La2 O6 Pd1 Zn1 in P21/c / r2SCAN / highest phonon frequency 646 cm-1 / highest longitudinal phonon frequency at gamma 630 cm-1 / mean phonon frequency 303 cm-1 / Debye temperature of the mean phonon frequency 581 K / widest phonon gap 24 cm-1 / zero point energy 56.3 meV/atom
CaTaO2N in Pmc21 / r2SCAN / highest phonon frequency 1009 cm-1 / highest longitudinal phonon frequency at gamma 1009 cm-1 / mean phonon frequency 344 cm-1 / Debye temperature of the mean phonon frequency 661 K / widest phonon gap 0 cm-1 / zero point energy 64.0 meV/atom
Ag1 Al1 Ba2 S4 in P21/c / r²SCAN+rVV10 / highest phonon frequency 489 cm-1 / highest longitudinal phonon frequency at gamma 489 cm-1 / mean phonon frequency 181 cm-1 / Debye temperature of the mean phonon frequency 347 K / widest phonon gap 61 cm-1 / zero point energy 33.7 meV/atom
F6 Mg1 Pd1 in P-31c / r2SCAN / highest phonon frequency 676 cm-1 / highest longitudinal phonon frequency at gamma 676 cm-1 / mean phonon frequency 326 cm-1 / Debye temperature of the mean phonon frequency 626 K / widest phonon gap 126 cm-1 / zero point energy 60.7 meV/atom